TiSiCSn [P3m1] / PBE (remark: another spin order may be lower) / total magnetic moment 1.19 μB/formula unit
FeTiO3 (iron titanium oxide) [Cc] / r2SCAN+U / total magnetic moment 0.00 μB/formula unit
Cu4Hf7S16 (copper hafnium sulfide) [R-3m] / r2SCAN+rVV10 / total magnetic moment 0.00 μB/formula unit
KMgAlF6 (potassium magnesium aluminum fluoride) [Imma] / r2SCAN / total magnetic moment 0.00 μB/formula unit